Simulation summary

Cs2SCl6 (Fm-3m, #225) / r2SCAN+rVV10 / 5p orbital population per Cs atom (occupied states): 6.0 / Cs 5p-band center vs. VBM (occupied states): -6.00 eV / 3p orbital population per S atom (occupied states): 3.1 / 3p orbital population per Cl atom (occupied states): 5.4 / Cl 3p-band center vs. VBM (occupied states): -1.54 eV
intermetallic Sr2Au2Al (Fdd2, #43) / r²SCAN / 5d orbital population per Au atom (occupied states): 9.8 / centroid of the occupied Au 5d PDOS (E_F = 0): -5.03 eV / 3p orbital population per Al atom (occupied states): 3.0 / centroid of the occupied Al 3p PDOS (E_F = 0): -2.54 eV
CsTeF5 (Pnma, #62) / r²SCAN / 2p orbital population per F atom (occupied states): 5.6 / F 2p-band center vs. VBM (occupied states): -2.93 eV
intermetallic Mg3Ag2Ga4Al2 (P-3m1, #164) / r²SCAN / 3p orbital population per Al atom (occupied states): 1.9 / centroid of the occupied Al 3p PDOS (E_F = 0): -3.97 eV